## TaZr5N6 in #12
r²SCAN results
interband ε2 (0.5 eV): 53
interband ε2 (0.75 eV): 15
interband ε2 (1 eV): 6.5
interband ε2 (1.25 eV): 3.4
interband ε2 (1.5 eV): 2.0
interband ε2 (2 eV): 1.3